Computed values

## CaO$_{2}$V (space group #166)
r²SCAN with the gap of HSE06, with independent particles results
extinction coefficient κ of the film at a wavelength of 248 nm: 1.03
index of refraction of the film at 248 nm: 1.73

## Mn$_{11}$O$_{16}$Zn (space group #21)
r²SCAN+U shifted to the HSE06 gap results
refractive index in the long-wavelength limit: 2.15
clamped-ion dielectric permittivity ε(∞): 4.63
optical constant n at 589 nm: 2.26
long-wavelength refractive-index anisotropy: 0.313
birefringence (λ = 589 nm): 0.347
V$_{d}$: 12

## Br$_{3}$ClH$_{3}$I$_{2}$La$_{3}$ (space group #8)
PET-OMat-S+D3(BJ) (machine-learned potential) results
formation energy from the elements: -1.80 eV/atom

## ZrMo$_{2}$(111) on top of hexagonal MoS$_{2}$(0001)
r²SCAN+rVV10 results
remark: this method failed a lab check: work of separation
work of separation W$_{sep}$: 2.52 J/m2